Compound; Space group; Theory; Result
Pd8In2Se; P4/mmm; r2SCAN; "EFG tensor eigenvalue Vzz for In -0.81 ×10²¹ V/m²; indium electric field gradient (EFG) asymmetry parameter 0.00; magnitude of the In quadrupole coupling constant 15.1 MHz; highest nuclear quadrupole resonance frequency of indium 2.51 MHz; EFG tensor eigenvalue Vzz for Se 0.76 ×10²¹ V/m²; selenium electric field gradient (EFG) asymmetry parameter 0.00"
TiPdPtZn; I-4m2; r2SCAN; "EFG tensor eigenvalue Vzz for Ti -0.21 ×10²¹ V/m²; titanium electric field gradient (EFG) asymmetry parameter 0.00; magnitude of the Ti quadrupole coupling constant 1.27 MHz; highest nuclear quadrupole resonance frequency of titanium 0.273 MHz; palladium electric field gradient (EFG) asymmetry parameter 0.00"
LaNi2Au; Pmma; r2SCAN; "EFG tensor eigenvalue Vzz for La -3.59 ×10²¹ V/m²; lanthanum electric field gradient (EFG) asymmetry parameter 0.78; magnitude of the La quadrupole coupling constant 17.9 MHz; highest nuclear quadrupole resonance frequency of lanthanum 3.59 MHz"
NaBaTiNbO6; F-43m; r2SCAN; "EFG tensor eigenvalue Vzz for Na 0.00 ×10²¹ V/m²; EFG tensor eigenvalue Vzz for Ba 0.00 ×10²¹ V/m²; EFG tensor eigenvalue Vzz for Ti 0.00 ×10²¹ V/m²; EFG tensor eigenvalue Vzz for Nb 0.00 ×10²¹ V/m²; EFG tensor eigenvalue Vzz for O 1.90 ×10²¹ V/m²; oxygen electric field gradient (EFG) asymmetry parameter 0.37"
Hf5Al3; P6_3/mcm; r2SCAN; "EFG tensor eigenvalue Vzz for Al 1.76 ×10²¹ V/m²; aluminum electric field gradient (EFG) asymmetry parameter 0.07; magnitude of the Al quadrupole coupling constant 6.24 MHz; highest nuclear quadrupole resonance frequency of aluminum 1.87 MHz"
CsTlMnCl4; P2_1/m; r2SCAN+U+rVV10; "EFG tensor eigenvalue Vzz for Mn 1.15 ×10²¹ V/m²; manganese electric field gradient (EFG) asymmetry parameter 0.76; magnitude of the Mn quadrupole coupling constant 9.15 MHz; highest nuclear quadrupole resonance frequency of manganese 2.52 MHz"
Tl2CaMgBr6; R-3; r2SCAN+rVV10; "EFG tensor eigenvalue Vzz for Mg 0.108 ×10²¹ V/m²; magnesium electric field gradient (EFG) asymmetry parameter 0.00; magnitude of the Mg quadrupole coupling constant 0.518 MHz; highest nuclear quadrupole resonance frequency of magnesium 0.155 MHz; EFG tensor eigenvalue Vzz for Br 10.7 ×10²¹ V/m²; bromine electric field gradient (EFG) asymmetry parameter 0.07"
FeRh5; Cmmm; r2SCAN; "EFG tensor eigenvalue Vzz for Fe -0.11 ×10²¹ V/m²; iron electric field gradient (EFG) asymmetry parameter 0.74"